Formula  Symmetry  Theory  Field gradient Vzz (Ni) [×10²¹ V/m²]  Field gradient's asymmetry (Ni)  Quadrupole coupling size (Ni) [MHz]  Highest NQR line (Ni) [MHz]  Field gradient Vzz (Ga) [×10²¹ V/m²]  Field gradient's asymmetry (Ga)
Ga$_{2}$Ni$_{6}$Er$_{3}$  #229  r2SCAN meta-GGA  -3.12  0.02  12.2  6.12  5.23  0.00